Simulation summary

crystal, symmetry, case, method, result
LiBC₄O₈, Pnma, -, DFT (r2SCAN), elastic constant (C44) 11.9 GPa; elastic constant (C55) 19.1 GPa; elastic constant (C66) 10.0 GPa
LiB₂H₇, P4₁22, (102) slab, DFT (r2SCAN), surface energy 0.08 J/m2
Sc5Sn2, C2/c, 119Sn Mössbauer spectrum, DFT (r2SCAN), isomer shift against CaSnO3 or SnO2 (Sn) 1.76 mm/s; quadrupole splitting (Sn) 0.78 mm/s; field gradient Vzz (Sn) -9.35 ×10²¹ V/m²; field gradient's asymmetry (Sn) 0.18
TaVW, Imma, -, DFT (r2SCAN), mean interband ε2 from 800 to 2500 nm 25
Y4Ti3GeO14, R-3m, -, DFT (r2SCAN), "electrons per atom (filled shells, Y 4d) 1.1; band centre from the valence band top (filled shells, Y 4d) -2.95 eV; electrons per atom (filled shells, Ti 3d) 1.9; band centre from the valence band top (filled shells, Ti 3d) -3.20 eV; electrons per atom (filled shells, Ge 4s) 0.6; band centre from the valence band top (filled shells, Ge 4s) -7.10 eV"
In₃AsS₃, Cm, electron carriers, HSE06 + spin-orbit coupling, Seebeck coefficient at 900 K (doping 1e+18 per cm³) -406 μV/K; Seebeck coefficient at 900 K (doping 1e+19 per cm³) -218 μV/K; Seebeck coefficient at 900 K (doping 1e+20 per cm³) -80 μV/K
Co3Pt, Imm2, -, DFT (r2SCAN), "sizes of spin moments (with spin-orbit coupling, Co) 2.02 μB; sizes of spin moments (with spin-orbit coupling, Pt) 0.42 μB; net spin moment (with spin-orbit coupling) 6.03 μB per formula unit"
K₃AuS₂, R-3c, -, r2SCAN+rVV10, volume 30.8 Å³/atom